## NbMo [Imma]
r2SCAN results
lattice constant a: 3.217 Å
cell length b: 4.517 Å
lattice constant c: 9.203 Å
crystal density: 9.379 g/cm3
mean nearest-neighbor separation: 2.755 Å